DFT results

H3MgNi2 (Cmce, #64) by DFT (r2SCAN) => compression modulus 128 GPa
NSiTa3 (Cmcm, #63) by DFT (r2SCAN) => compression modulus 266 GPa